PET-OMat-S (machine-learned potential) run on Sr4TeSI2 in P2/m, No. 10 finished: unit cell volume = 283.2 Å³, number of formula units Z = 1
PBEsol+D3(BJ) run on NaCuS in F-43m, No. 216 finished: cell volume = 193.4 Å³, number of formula units Z = 4, volume per atom = 16.11 Å³